First-principles data

ZnN₂H₄Se [P2₁] | PBEsol | volume of the conventional unit cell (16 atoms) 175.7 Å³
barium iridium boride BaIr₂B₂ [Fddd] | MACE-MPA-0 (machine-learned potential) | unit cell volume (Z = 8) 659.7 Å³ | volume per atom 16.49 Å³